First-principles data

Calculations on tetragonal CaPbZn$_2$F$_8$ in No. 82 with r2SCAN shifted to the HSE06 gap with spin–orbit coupling yield a refractive index n (λ → ∞) of 1.60, an ε$_{inf}$ of 2.55, an index of refraction at 589 nm of 1.62, a long-wavelength birefringence of 0.005, a 589 nm birefringence of 0.005 and a constringence of 48.
With PBEsol, we obtain for cubic HfNiCuIn in No. 216 (-3% equibiaxial strain in (001)) a V/N of 15.0 A^3/atom.
Calculations on a bilayer with MoSTe on top of Mo$_{0.25}$W$_{0.75}$Se$_2$ with HSE06 with r2SCAN's spin-orbit shift yield a theoretical band gap E$_g$ of the bottom layer of 1.741 eV and a theoretical band gap E$_g$ of the top layer of 1.490 eV.
Calculations on Ti6NbAl5 in Cmmm with r2SCAN yield a principal EFG component V$_{zz}$ at the Nb site of -0.21 ×10²¹ V/m², a η$_Q$(Nb) of 0.62, a size of the Nb NMR quadrupolar coupling C$_Q$ of 1.64 MHz and a frequency of the uppermost Nb NQR line of 0.264 MHz.